First-principles data

compound & symmetry & system & method & remark & calculated electronic band gap [eV] & lab value \\
\hline
Sc(OH)I$_2$·5H$_2$O & #2 & - & HSE06 & - & 4.80 & - \\
MgBr$_2$·2H$_2$O & #12 & - & r2SCAN+rVV10 & - & 5.14 & - \\
Y3Sn2 & P4/mbm & - & r2SCAN & - & 0.00 & - \\
rock-salt silver chloride & #225 & - & LDA & - & 0.63 & band gap = 3.2 eV (indirect) \\
Na2UNp2S6 & C2/m & - & HSE06 & - & 1.52 & - \\
Se (selenium) & #63 & - & HSE06+D3 & - & 1.55 & Se (hexagonal (grey, metallic), P3121): band gap = 1.79 eV (300 K) \\
CeTaN3 & Pnma & - & r2SCANh & - & 1.11 & - \\
AgGaSe$_2$O$_8$ & #12 & +3.6% uniaxial strain along [001] & r2SCAN & - & 1.70 & - \\
V$_3$Zn & #221 & on the lattice of V3Ag & LAK & - & 0.00 & - \\
LuGe (lutetium monogermanide) & #63 & on the lattice of YGe & HISS & - & 0.00 & - \\
Ti$_2$Co$_2$SiGe & #11 & 2 + 2 superlattice & HSE06 & - & 0.00 & - \\
Sc5Fe2Bi & P4/mmm & - & r2SCAN & - & 0.00 & - \\
HfPdNiAl & #164 & - & r2SCAN & - & 0.00 & - \\
ZrSnW$_2$N$_6$ & #147 & - & r2SCAN+rVV10 & - & 1.05 & - \\
(H$_3$O)Na$_3$(UO$_2$)$_2$(SeO$_3$)$_4$·H$_2$O & #2 & - & HSE06 & - & 3.89 & - \\
TiPdP & #189 & on the lattice of ScPdP & r2SCAN+rVV10 & - & 0.00 & - \\
CaPt$_2$Zn$_3$ & #191 & - & r2SCAN & - & 0.00 & - \\
Ti$_6$Ni$_5$Ga & #2 & - & r2SCAN & - & 0.00 & - \\
cubic dysprosium oxide & - & - & PBE0 & 4f levels left out & 6.20 & band gap = 5.0 eV \\
Sn$_2$GeRuS$_4$ & #1 & - & r2SCAN & - & 1.25 & - \\
CrVTe$_4$ & #31 & - & r2SCAN+rVV10 & - & 0.00 & - \\
ZrPtGa & #189 & on the lattice of ZrFeGa & r2SCAN & - & 0.00 & - \\
Ag$_2$CdGeTe$_2$Se$_2$ & #5 & - & HSE12 & - & 1.00 & - \\
ZrRhPdAg & #47 & - & LDA (VWN) & - & 0.00 & - \\